Y2In3Si (space group Pmm2) by DFT-r2SCAN → shortest In–Si distance 2.59 Å, In–In nearest-neighbor distance 2.74 Å, shortest Y–Si distance 3.11 Å, shortest Y–In distance 3.15 Å
SrVP2O8 (space group #12) by r2SCAN+U → shortest P–O distance 1.51 Å, shortest V–O distance 1.83 Å, shortest Sr–O distance 2.59 Å
Rb5CuO2Te (space group P4/mmm) by r2SCAN+rVV10 → shortest Cu–O distance 1.78 Å, shortest Rb–O distance 2.79 Å, shortest Rb–Te distance 3.74 Å
C14H4N4F6 (space group #2) by r2SCAN+rVV10 → shortest C–H distance 1.08 Å, shortest C–F distance 1.33 Å, shortest C–N distance 1.33 Å, C–C nearest-neighbor distance 1.36 Å